Computed values

r²SCAN gives TiCrMn (Imma) an abs(C_Q) for Cr of 5.57 MHz, a highest Cr NQR frequency of 2.87 MHz, a V_zz at the Mn nucleus of -2.52 ×10²¹ V/m², an asymmetry parameter of the electric field gradient at Mn of 0.67, an abs(C_Q) for Mn of 20.1 MHz and a highest Mn NQR frequency of 5.63 MHz.

r²SCAN gives Al on Ga's site next to B on Ga's site in wurtzite GaN (P63mc) an ε(+/0) − E_v of -0.35 eV.

r²SCAN+rVV10 with HSE06 band edges predicts that Cd(0001) on HfSiO4(101) (zircon structure) has an n-type Schottky barrier height of 3.13 eV.

HSE gives a magnesium–tantalum defect pair (Mg_Zr–Ta_Zr) in monoclinic ZrO2 (remark: the host may rearrange around Mg_Zr–Ta_Zr(+2); the host may rearrange around Mg_Zr–Ta_Zr(+1)) an ε(2+/+) − E_v of 0.57 eV and an E_c − ε(2+/+) of 4.63 eV.

PET-OMat-S (machine-learned potential) predicts that Ti3Pt2Cu2Al (Pmm2) has a V/N of 15.1 Å^3/atom.

r²SCAN shifted to the HSE06 gap predicts that YBO3 (Ama2) has a direct absorption onset at α = 1 μm⁻¹ of 7.04 eV, a computed absorption onset relative to the band gap of 0.68 eV, a direct absorption onset at α = 10 μm⁻¹ of 7.52 eV, a direct contribution to the absorption coefficient at 589 nm of 0.00 per μm and a η_max of an ideal 0.5 μm thick solar cell (direct transitions only) of 0.0 %.

HSE06 + spin-orbit coupling gives holes in SrSnSeS (Pmm2) a peak relaxation-time-normalized power factor at 300 K of 9.3 ×10¹⁰ W/(m K² s), a peak relaxation-time-normalized power factor at 600 K of 29 ×10¹⁰ W/(m K² s) and a peak relaxation-time-normalized power factor at 900 K of 55 ×10¹⁰ W/(m K² s).

RPBE gives the (001) surface of Ta3W4C3 (I4/mmm) (remark: on the second side of (001), next to C and Ta) a RPBE energy barrier for dissociative chemisorption of H2(g) of 0.37 eV, a RPBE activation energy for H2* dissociation of 0.46 eV, a RPBE transition-state energy for H2 dissociation of 0.37 eV and a RPBE dissociative adsorption energy of H2 (adjacent fragments) of 0.14 eV.